First-principles data

ordered Si0.5Ge0.5O2 (#109) by DFT (PBE) -> volume 8.9 Å³/atom
IrBeB (Pmn21) by r2SCAN meta-GGA -> volume 10.0 Å³/atom